Computed values

Within r²SCAN+rVV10, Y4BiAs2Se in P2/m is found to have an energy above hull of 36 meV/atom, a cohesive energy of 5.32 eV/atom, a states at Fermi level of 0.24 per eV per atom, an unenhanced Sommerfeld coefficient of 4.56 mJ/(mol K²), a density of 6.36 g/cm³ and a formation energy with spin-orbit coupling of -1.724 eV/atom.

RbCeBeSe4 in P21/m was studied in r²SCAN+rVV10, where its energy above hull equals 59 meV/atom, its cohesive energy equals 4.22 eV/atom, its states at Fermi level equals 0.32 per eV per atom, its unenhanced Sommerfeld coefficient equals 5.25 mJ/(mol K²) and its density equals 4.91 g/cm³.

Within r²SCAN+rVV10, Au2Cl13 in P-1 is found to have an energy above hull of 46 meV/atom, a cohesive energy of 1.94 eV/atom, a states at Fermi level of 0.34 per eV per atom, an unenhanced Sommerfeld coefficient of 11.9 mJ/(mol K²), a density of 3.68 g/cm³ and a formation energy with spin-orbit coupling of -0.301 eV/atom.

Within DFT-r2SCAN, Ta3Se4 in P6_3/m is found to have an energy above hull of 0.0 meV/atom, a cohesive energy of 5.69 eV/atom, a states at Fermi level of 0.42 per eV per atom, an unenhanced Sommerfeld coefficient of 6.93 mJ/(mol K²), a density of 9.38 g/cm³ and a formation energy with spin-orbit coupling of -0.833 eV/atom.

Within DFT-r2SCAN, YbCN3H3 in P6_3/m is found to have an energy above hull of 69 meV/atom, a cohesive energy of 4.46 eV/atom, a states at Fermi level of 0.22 per eV per atom, an unenhanced Sommerfeld coefficient of 4.16 mJ/(mol K²), a density of 4.74 g/cm³ and a formation energy with spin-orbit coupling of -0.577 eV/atom.

Y4Sn2Sb in I-42d was studied in DFT-r2SCAN, where its energy above hull equals 39 meV/atom, its cohesive energy equals 4.64 eV/atom, its states at Fermi level equals 0.60 per eV per atom, its unenhanced Sommerfeld coefficient equals 10.01 mJ/(mol K²), its density equals 5.96 g/cm³ and its formation energy with spin-orbit coupling equals -0.989 eV/atom.

Sr3Rh4Ga4 in I-43m was studied in DFT-r2SCAN, where its energy above hull equals 29 meV/atom, its cohesive energy equals 4.20 eV/atom, its states at Fermi level equals 0.45 per eV per atom, its unenhanced Sommerfeld coefficient equals 11.7 mJ/(mol K²) and its density equals 6.82 g/cm³.

Within DFT-r2SCAN, AcReN2H in P4/mmm is found to have an energy above hull of 13 meV/atom, a cohesive energy of 5.41 eV/atom, a states at Fermi level of 0.24 per eV per atom, an unenhanced Sommerfeld coefficient of 2.80 mJ/(mol K²), a density of 11.76 g/cm³ and a formation energy with spin-orbit coupling of -0.801 eV/atom.